First-principles data

Compound & Space group & Method & Total magnetic moment per formula unit [μB] \\
\hline
CrRh$_2$S$_4$ & Fd$\bar{3}$m & AM05+SOC & 0.00 \\